Simulation summary

[r2SCAN] A15 V3Pd, Pd 3d XPS peak, reference: palladium, in space group 225: electron binding energy with the Fermi level taken as zero = 337.17 eV, core-level shift = 2.09 eV, initial-state core-level shift = 1.71 eV, final-state screening contribution to the chemical shift = 0.38 eV